Simulation summary

Calculations on Gd2AgPtAl8Ge4 in C2/m with r²SCAN yield a volume of the conventional unit cell of 633.9 Å³, a number of formula units Z of 2 and a volume per atom of 19.81 Å³.
With r2SCAN+rVV10, we obtain for BaSrPt in I4mm a volume of the conventional unit cell of 214.0 Å³ and a number of atoms in the cell of 6.